Crystal, Space group, Case, Theory, Charge-state transition level (+/0) referenced to the VBM [eV], Charge-state transition level (+/0) under the CBM [eV]
YCuTe2, "P3m1, #156", "F replacing Te, site 1b at 1/3 2/3 0.75", HSE06, 1.10, 0.03